DFT results

Within DFT (r2SCAN), Ba₂BrClH₂O₂ (P3m1) is found to have a hole mass (in the ab plane) of 5.4 m_e. FSe (P1) was studied in r²SCAN+rVV10, where its hole mass (along a) equals 0.92 m_e, its hole mass (at 2° from the normal to the ac plane) equals 1.2 m_e and its hole mass (normal to the ab plane) equals 17 m_e. Within DFT (r2SCAN), Ba2Cu2O5 (Pna21) is found to have a hole mass (along c) of 7.5 m_e, a hole mass (along b) of 14 m_e and a hole mass (along a) of 24 m_e. CsS₃TlV (P-1) was studied in r²SCAN+rVV10, where its hole mass (at 4° from a) equals 1.9 m_e, its hole mass (at 9° from [1−1−1]) equals 5.0 m_e and its hole mass (at 18° from [01−1]) equals 21 m_e. Within r²SCAN+rVV10, Cs3PrPm2S6 (C2/m) is found to have a hole mass (along b) of 0.77 m_e, a hole mass (along a) of 0.79 m_e and a hole mass (normal to the ab plane) of 4.1 m_e. Within r²SCAN+rVV10, C₁₈H₁₃N₃ (P-1) is found to have a hole mass (at 10° from the normal to the ac plane) of 3.1 m_e, a hole mass (at 9° from c) of 3.9 m_e and a hole mass (at 11° from the normal to the bc plane) of 41 m_e. Ca₃IrNaO₆ (R-3c) was studied in DFT (r2SCAN), where its hole mass (in the ab plane) equals 3.5 m_e and its hole mass (along c) equals 8.8 m_e. Within DFT (r2SCAN), Zn6O(BO3)3(OH) (R3c) is found to have a hole mass (in the ab plane) of 4.2 m_e and a hole mass (along c) of 2.2 m_e. LiAgCuF6 (C2/c) was studied in DFT (r2SCAN), where its hole mass (at 14° from the normal to the ab plane) equals 3.7 m_e, its hole mass (along b) equals 5.0 m_e and its hole mass (at 14° from a) equals 5.2 m_e. Within DFT (r2SCAN), LiMoO₆V (Cm) is found to have a hole mass (at 8° from a) of 2.2 m_e, a hole mass (at 8° from the normal to the ab plane) of 3.5 m_e and a hole mass (along b) of 4.2 m_e. Within DFT (r2SCAN), BaO₅Zr₂ (C2/m) is found to have a hole mass (along b) of 3.0 m_e and a hole mass (along c) of 3.6 m_e. Within r²SCAN+rVV10, C₁₀H₁₃NO₂S (P-1) is found to have a hole mass (at 2° from b) of 4.0 m_e and a hole mass (at 25° from a) of 18 m_e. InSe₂Y (R3m) was studied in r²SCAN+rVV10, where its hole mass (in the ab plane) equals 0.42 m_e and its hole mass (along c) equals 0.15 m_e. NaGeBr3 (R3c) was studied in r²SCAN+rVV10, where its hole mass (in the ab plane) equals 0.44 m_e and its hole mass (along c) equals 0.39 m_e. BaZn2Sn2O7 (I4/mmm) was studied in DFT (r2SCAN), where its hole mass (in the ab plane) equals 1.1 m_e and its hole mass (along c) equals 36 m_e. Within DFT (r2SCAN), AcGaO₆W (P312) is found to have a hole mass (in the ab plane) of 2.2 m_e and a hole mass (along c) of 1.4 m_e.